Calculated properties

formula	symmetry	method	cell volume (Z = 4) [Å³]
SrRhH5	Pbcm	r2SCAN meta-GGA	282.2
CsPd2AlGe	I4/mmm	r2SCAN+rVV10	446.8